First-principles data

| compound | symmetry | method | remark | result |
|---|---|---|---|---|
| Tl4GeS4 | Cc, #9 | r2SCAN and r2SCAN+rVV10 | signs depend on the cell's orientation | electrons' part of the Pockels coefficient (r11) -1.68 pm/V; electrons' part of the Pockels coefficient (r42) -0.45 pm/V; electrons' part of the Pockels coefficient (r31) -0.32 pm/V; electrons' part of the Pockels coefficient (r51) 0.27 pm/V; electrons' part of the Pockels coefficient (r33) 0.71 pm/V; electrons' part of the Pockels coefficient (r13) 0.23 pm/V |
| 19H-SiC | - | r2SCAN | signs depend on the cell's orientation | electrons' part of the Pockels coefficient (r51) 0.52 pm/V; electrons' part of the Pockels coefficient (r13) 0.54 pm/V; electrons' part of the Pockels coefficient (r22) -0.12 pm/V |
| barium yttrium indium selenide (Ba2YInSe5) | Cmc2_1, #36 | r2SCAN and r2SCAN+rVV10 | signs depend on the cell's orientation | electrons' part of the Pockels coefficient (r51) 2.19 pm/V; electrons' part of the Pockels coefficient (r13) 2.09 pm/V; electrons' part of the Pockels coefficient (r23) -0.48 pm/V; electrons' part of the Pockels coefficient (r42) -0.47 pm/V; electrons' part of the Pockels coefficient (r33) -0.28 pm/V |
| CsHoSiS4 | P2_12_12_1, #19 | r2SCAN and r2SCAN+rVV10 | signs depend on the cell's orientation | electrons' part of the Pockels coefficient (r52) 0.16 pm/V; electrons' part of the Pockels coefficient (r63) 0.13 pm/V; electrons' part of the Pockels coefficient (r41) 0.16 pm/V |
| ordered Mg0.5Zn0.5S | P-4m2, #115 | r2SCAN | signs depend on the cell's orientation | electrons' part of the Pockels coefficient (r13) 0.79 pm/V; electrons' part of the Pockels coefficient (r51) 0.81 pm/V |
| α-BiB3O6 | C2 | r2SCAN | signs depend on the cell's orientation | electrons' part of the Pockels coefficient (r61) 0.31 pm/V; electrons' part of the Pockels coefficient (r12) 0.33 pm/V; electrons' part of the Pockels coefficient (r41) 0.89 pm/V; electrons' part of the Pockels coefficient (r22) 0.92 pm/V; electrons' part of the Pockels coefficient (r63) 0.83 pm/V; electrons' part of the Pockels coefficient (r32) 0.24 pm/V |
| Ag2SiTe3 | Cmc21 | r2SCAN and r2SCAN+rVV10 | signs depend on the cell's orientation | electrons' part of the Pockels coefficient (r33) -7.87 pm/V; electrons' part of the Pockels coefficient (r51) 4.18 pm/V; electrons' part of the Pockels coefficient (r13) 4.81 pm/V; electrons' part of the Pockels coefficient (r23) 4.09 pm/V; electrons' part of the Pockels coefficient (r42) 3.48 pm/V |
| silver zinc indium sulfide (AgZn3InS5) | P1, #1 | r2SCAN | signs depend on the cell's orientation | electrons' part of the Pockels coefficient (r11) -1.63 pm/V; electrons' part of the Pockels coefficient (r31) 0.69 pm/V; electrons' part of the Pockels coefficient (r53) 0.68 pm/V; electrons' part of the Pockels coefficient (r21) 0.57 pm/V; electrons' part of the Pockels coefficient (r62) 0.56 pm/V; electrons' part of the Pockels coefficient (r13) -0.20 pm/V |
| GeF2 | P2_12_12_1, #19 | r2SCAN and r2SCAN+rVV10 | signs depend on the cell's orientation | electrons' part of the Pockels coefficient (r63) 0.11 pm/V; electrons' part of the Pockels coefficient (r52) 0.11 pm/V; electrons' part of the Pockels coefficient (r41) 0.10 pm/V |
| magnesium vanadium oxide (MgV2O6) | Amm2, #38 | r2SCAN | signs depend on the cell's orientation | electrons' part of the Pockels coefficient (r51) 0.48 pm/V; electrons' part of the Pockels coefficient (r33) 0.44 pm/V; electrons' part of the Pockels coefficient (r42) 0.12 pm/V; electrons' part of the Pockels coefficient (r13) 0.31 pm/V; electrons' part of the Pockels coefficient (r23) 0.13 pm/V |